Computed values

| crystal | space group | theory | result |
|---|---|---|---|
| SnO2 | P6222 | r2SCAN meta-GGA | volume of the unit cell 205.6 Å³; number of formula units Z 3; volume per atom 22.85 Å³ |
| Ga₂CdCaBaGeO₈ | #143 | r2SCAN meta-GGA | volume of the unit cell (14 atoms) 198.8 Å³ |
| FePtCuNi2 | Pm | DFT (PBEsol) | volume of the unit cell 119.8 Å³; number of atoms in the cell 10 |
| PdIr | #141 | r2SCAN meta-GGA | volume of the unit cell 115.3 Å³; number of atoms in the cell 8 |
| Nb₄TaC₅ | #166 | PET-OMAD-S (machine-learned potential) | volume of the unit cell (hexagonal axes) 330.5 Å³; number of formula units Z 3 |
| SnV₅ | #65 | DFT (PBEsol) | volume of the unit cell (Z = 2) 169.7 Å³ |
| ReWS₂Te₂ | #187 | DFT-LDA | volume of the unit cell (Z = 1) 123.4 Å³; volume per atom 20.56 Å³ |
| Ir₂ThB₂ | #70 | DFT (PBE) | volume of the unit cell (Z = 8) 609.2 Å³ |
| Al₂AsSb | #156 | PET-OMat-S+D3(BJ) (machine-learned potential) | volume of the unit cell 207.0 Å³; number of formula units Z 2 |
| V₂Fe₄CdO₁₂ | #194 | r2SCAN+U | volume of the unit cell (38 atoms) 461.7 Å³ |
| ordered Nb₀.₂₅Ta₀.₇₅ | #10 | DFT (PBEsol) | volume of the unit cell (4 atoms) 70.55 Å³ |
| Ruddlesden–Popper TiLaLiO₄ | - | DFT (PBE) | volume of the unit cell (Z = 2) 175.2 Å³ |
| zinc tin trioxide | #12 | MACE-MPA-0+D3(BJ) (machine-learned potential) | volume of the unit cell (20 atoms) 249.4 Å³ |
| RhCsF₆ | #148 | GAM | volume of the unit cell (hexagonal axes) 442.6 Å³; number of formula units Z 3 |
| CdTl2SnSb4 | Cm | PET-OMAD-S (machine-learned potential) | volume of the unit cell (16 atoms) 565.6 Å³ |
| Lu₃K₃Se₄S₂ | #12 | CAM-B3LYP | volume of the unit cell (24 atoms) 665.6 Å³ |